Computed values

According to r²SCAN, monoclinic In2GaScS6 in Pm, No. 6 has a unit-cell volume of 245.8 Å³ and a number of atoms in the cell of 10.
According to GGA-PBEsol, tetragonal AlZnRh4Sc2 in P4/mmm, No. 123 has a unit-cell volume (8 atoms) of 116.3 Å³.
At the SevenNet-l3i5 (machine-learned potential) level, cubic AgNiNb6 in Pm-3, No. 200 shows a unit-cell volume (8 atoms) of 139.4 Å³.
According to r²SCAN, tetragonal Zn2ZrSb in I-4m2, No. 119 has a unit-cell volume of 148.6 Å³ and a number of atoms in the cell of 8.
At the HSE12 level, Fe3GaSi2 in P6/mmm shows a unit-cell volume (Z = 1) of 85.66 Å³ and a volume per atom of 14.28 Å³.
According to r²SCAN+U, monoclinic Mn2CuTl3Cl9 in C2/m, No. 12 has a unit-cell volume of 738.6 Å³ and a number of formula units Z of 2.
At the r²SCAN level, NiAs-type RhBi in P63/mmc shows a unit-cell volume of 84.08 Å³ and a number of atoms in the cell of 4.
At the r²SCAN+rVV10 level, C28H22Cl2N4O8Re2 in P-1 shows a unit-cell volume of 729.3 Å³, a number of formula units Z of 1 and a volume per atom of 11.05 Å³.
According to GGA-PBEsol, triclinic AlGaSc2N4 in P1, No. 1 (remark: doubtful: it relaxed to a cell whose proportions differ from the given one's by over 8%) has a unit-cell volume of 80.98 Å³ and a number of atoms in the cell of 8.
According to LDA, tetragonal ZnBaRb2F6 in P4/mmm, No. 123 has a unit-cell volume (Z = 1) of 189.5 Å³ and a volume per atom of 18.95 Å³.
According to PET-OMAD-S (machine-learned potential), tetragonal HgBeS2 in P-4m2, No. 115 has a unit-cell volume (4 atoms) of 75.99 Å³.
According to HSE, tetragonal TlAg4Sc5 in P4/mmm, No. 123 has a unit-cell volume of 208.0 Å³, a number of formula units Z of 1 and a volume per atom of 20.80 Å³.
At the LDA level, double perovskite BiNaCs2Cl6 shows a unit-cell volume (40 atoms) of 1176 Å³.
At the r²SCAN+rVV10 level, orthorhombic CdHg2Te2S in Imm2, No. 44 shows a unit-cell volume (12 atoms) of 375.2 Å³.
According to GGA-PBE, orthorhombic GaAuGeTe4 in Aem2, No. 39 has a unit-cell volume (Z = 4) of 898.5 Å³.
At the GGA-PBE level, tetragonal Zn3PdCo in P4/mmm, No. 123 shows a unit-cell volume (10 atoms) of 134.6 Å³.